- scandium gallium aluminum nitride ScGa3Al3N7 (#8): GGA-PBEsol unit cell volume 318.2 Å³, number of atoms in the cell 28
- 1T-PtTe2: r²SCAN+D3(BJ) unit cell volume (3 atoms) 74.15 Å³